compound	symmetry	functional	result
Hf$_{2}$Fe$_{2}$Al	Cmmm, orthorhombic	r2SCAN	resistivity times mean free path along worst axis 29.1 ×10⁻¹⁶ Ω m²; spin polarisation of current 36 %
LuAgPb	P-62m	r2SCAN	resistivity times mean free path along worst axis 119 ×10⁻¹⁶ Ω m²